Calculated properties

Within DFT (r2SCAN), Fe5GeB2 (I4/mcm, no. 140) is found to have a theoretical density of 7.55 g/cm³, a formation energy ΔE_cp relative to the most competing phases of 37 meV atom⁻¹, an atomisation energy per atom of 5.11 eV per atom and a density of states at the Fermi level of 0.47 per eV per atom.
GaBiCs2F6 (C2/m, no. 12) was studied in DFT (r2SCAN), where its formation energy from the elements equals -2.70 eV per atom.